r²SCAN gives BiTeO₄ (C2) (remark: signs depend on the cell's orientation) a Pockels tensor component r61 of -8.99 pm/V, a Pockels tensor component r22 of -5.46 pm/V, a Pockels tensor component r32 of -3.42 pm/V, a Pockels tensor component r12 of -2.79 pm/V, a Pockels tensor component r41 of 2.65 pm/V and a Pockels tensor component r43 of -1.79 pm/V.

r²SCAN gives Fe2Se3S (Pm) (remark: signs depend on the cell's orientation) a Pockels tensor component r11 of 0.88 pm/V, a Pockels tensor component r21 of 0.63 pm/V, a Pockels tensor component r31 of 0.49 pm/V, a Pockels tensor component r13 of -0.44 pm/V, a Pockels tensor component r23 of -0.43 pm/V and a Pockels tensor component r62 of 0.30 pm/V.

r²SCAN predicts that Ag₂AlSbS₄ (P1) (remark: signs depend on the cell's orientation) has a Pockels tensor component r42 of -3.19 pm/V, a Pockels tensor component r41 of -3.17 pm/V, a Pockels tensor component r22 of -2.47 pm/V, a Pockels tensor component r33 of -2.37 pm/V, a Pockels tensor component r43 of -2.03 pm/V and a Pockels tensor component r61 of 1.65 pm/V.

r²SCAN predicts that SiPN3 (P21) (remark: signs depend on the cell's orientation) has a Pockels tensor component r52 of 0.08 pm/V and a Pockels tensor component r63 of -0.06 pm/V.

r2SCAN and r2SCAN+rVV10 gives SrCaMgSbP (Cmc21) (remark: signs depend on the cell's orientation) a Pockels tensor component r33 of 2.64 pm/V, a Pockels tensor component r42 of -0.83 pm/V, a Pockels tensor component r51 of 0.63 pm/V, a Pockels tensor component r13 of 0.39 pm/V and a Pockels tensor component r23 of 0.02 pm/V.

r²SCAN predicts that Cu2ZnSiS4 (Pc) (remark: signs depend on the cell's orientation) has a Pockels tensor component r11 of 1.38 pm/V, a Pockels tensor component r23 of 1.21 pm/V, a Pockels tensor component r42 of 1.02 pm/V, a Pockels tensor component r13 of -0.79 pm/V, a Pockels tensor component r51 of -0.77 pm/V and a Pockels tensor component r21 of -0.51 pm/V.

r²SCAN predicts that BaCaGa₄O₈ (Imm2) (remark: signs depend on the cell's orientation) has a Pockels tensor component r51 of -1.33 pm/V, a Pockels tensor component r13 of -1.16 pm/V, a Pockels tensor component r33 of 1.11 pm/V, a Pockels tensor component r42 of -0.85 pm/V and a Pockels tensor component r23 of -0.81 pm/V.

r²SCAN predicts that KSn₄(PO₄)₃ (R3c) (remark: signs depend on the cell's orientation) has a Pockels tensor component r13 of 1.48 pm/V, a Pockels tensor component r51 of 0.95 pm/V, a Pockels tensor component r33 of 0.18 pm/V and a Pockels tensor component r22 of -0.07 pm/V.

r²SCAN predicts that half-Heusler TiRhSb (remark: signs depend on the cell's orientation) has a Pockels tensor component r41 of -1.24 pm/V.

r²SCAN gives ordered In₀.₂₅Ga₀.₇₅N (P3m1) (remark: signs depend on the cell's orientation) a Pockels tensor component r13 of -1.09 pm/V, a Pockels tensor component r51 of -0.91 pm/V, a Pockels tensor component r22 of 0.48 pm/V and a Pockels tensor component r33 of 0.16 pm/V.

r2SCAN and r2SCAN+rVV10 predicts that silicon ditelluride (SiTe₂) (I4̄2d) (remark: signs depend on the cell's orientation) has a Pockels tensor component r41 of -5.85 pm/V and a Pockels tensor component r63 of -4.80 pm/V.

r2SCAN and r2SCAN+rVV10 predicts that antarcticite (CaCl₂·6H₂O) (remark: signs depend on the cell's orientation) has a Pockels tensor component r41 of -0.85 pm/V and a Pockels tensor component r11 of -0.66 pm/V.

r²SCAN predicts that Sr₂ZnSnS₅ (Cmc2₁) (remark: signs depend on the cell's orientation) has a Pockels tensor component r13 of 1.52 pm/V, a Pockels tensor component r23 of -1.21 pm/V, a Pockels tensor component r51 of 1.03 pm/V, a Pockels tensor component r42 of -0.31 pm/V and a Pockels tensor component r33 of 0.02 pm/V.

r²SCAN predicts that α-boron oxide (P3₁21) (remark: signs depend on the cell's orientation) has a Pockels tensor component r11 of 1.03 pm/V and a Pockels tensor component r41 of -0.28 pm/V.

r2SCAN and r2SCAN+rVV10 predicts that selenium dioxide (SeO₂) (Cc) (remark: signs depend on the cell's orientation) has a Pockels tensor component r42 of 1.78 pm/V, a Pockels tensor component r13 of -1.64 pm/V, a Pockels tensor component r21 of -1.21 pm/V and a Pockels tensor component r31 of 0.74 pm/V.

r²SCAN gives Cu2ZnSiSe4 (I-4) (remark: signs depend on the cell's orientation) a Pockels tensor component r41 of 2.00 pm/V, a Pockels tensor component r63 of 1.77 pm/V, a Pockels tensor component r51 of 1.41 pm/V and a Pockels tensor component r13 of 1.15 pm/V.